{"formula": "CaPtOF2", "sg": "Pmmm", "xc": "r²SCAN", "remark": "the magnetic order is undecided", "net magnetization [μ_B/atom]": 0.0}
{"formula": "FeTi3S6", "sg": "P-31c", "xc": "r²SCAN", "net magnetization [μ_B/atom]": 0.2, "experiment": "FeTi3S6 (phase not stated): saturation moment per atom = 0.21 μB (saturation moment, per intercalated metal atom)"}
{"formula": "SrCaBi", "sg": "P4/nmm", "xc": "r²SCAN+rVV10", "net magnetization [μ_B/atom]": 0.3}
{"formula": "NaCl-type uranium nitride", "xc": "revTPSS", "net magnetization [μ_B/atom]": 0.6}
{"formula": "Mn4CoGaN2", "sg": "P-6m2", "xc": "r²SCAN", "net magnetization [μ_B/atom]": 0.0}
{"formula": "MnMgC2O6", "sg": "R-3", "xc": "mBJ", "net magnetization [μ_B/atom]": 0.5}
{"formula": "ZrNbCoSi2", "sg": "I-4m2", "xc": "r²SCAN", "net magnetization [μ_B/atom]": 0.4}
{"formula": "Hf2Fe3Ga4", "sg": "Fmmm", "xc": "r²SCAN", "net magnetization [μ_B/atom]": 0.6}
{"formula": "BaPbZr2O6", "sg": "R3", "xc": "r²SCAN", "net magnetization [μ_B/atom]": 0.0}
{"formula": "Ti5CuZn2", "sg": "I4/mmm", "xc": "r²SCAN", "net magnetization [μ_B/atom]": 0.0}
{"formula": "Ru2MnGa", "sg": "P4/mmm", "xc": "r²SCAN", "net magnetization [μ_B/atom]": 0.0}
{"formula": "Ba3Ru2O9", "sg": "R-3c", "xc": "r²SCAN", "net magnetization [μ_B/atom]": 0.3}
{"formula": "americium oxybromide", "case": "atomically thin sheet, +1.5% biaxial strain in its plane", "xc": "LDA+U+SOC", "net magnetization [μ_B/atom]": 1.9}
{"formula": "WRhPt4", "sg": "Pmmm", "xc": "r²SCAN", "net magnetization [μ_B/atom]": 0.2}
{"formula": "V5WMn4", "sg": "P4/mmm", "xc": "r²SCAN", "net magnetization [μ_B/atom]": 0.0}
{"formula": "ScNiPtIn", "sg": "F-43m", "xc": "r²SCAN", "net magnetization [μ_B/atom]": 0.0}